Simulation summary

- LaFe2C2 (I4/mmm): PET-OMat-S (machine-learned potential) elastic tensor component C44 50.91 GPa, Hill-averaged Poisson ratio 0.298, longitudinal wave velocity of the polycrystalline aggregate 5.614 km/s, S-wave velocity of the polycrystalline material 3.010 km/s, Debye temperature derived from elastic moduli 432.6 K
- amorphous Ge35Sb32Te33: r2SCAN with HSE06's shift (remark: a learned potential made the glass) refractive index at 1550 nm 5.384